First-principles data

[HSE06] cotunnite (PbCl2) [Pnma, orthorhombic], (100)-oriented surface, Cl-terminated, with Cl and Pb beneath, from the bulk band edges: surface ionization potential = 8.11 eV
[r2SCAN+rVV10 with HSE06 band edges] β-ZrNBr, native Br interstitial, in the growth that favours it most: midgap formation energy = 4.33 eV
[r²SCAN] a-Ti0.6Zn0.4O1.6–SiGe interface (remark: a learned potential made the glass; this method failed its lab check): ρ (insulator) = 4.059 g/cc, high-frequency dielectric constant of the insulator = 4.436
[r2SCAN+U shifted to the HSE06 gap] Fe2V4O13 [P21/c, monoclinic]: direct optical absorption onset E_onset at 1 μm⁻¹ = 3.69 eV, calculated absorption onset relative to the band gap = 0.14 eV, direct optical absorption onset E_onset at 10 μm⁻¹ = 3.95 eV, direct absorption coefficient at 589 nm = 0.00 per μm, limiting efficiency of a 0.5-micrometre-thick solar cell based on the direct absorption spectrum = 0.6 %